Calculated properties

Q: What does MACE-MPA-0 (machine-learned potential) give for Pt4Pd3 [#71]?
A: The bulk modulus K is 207 GPa.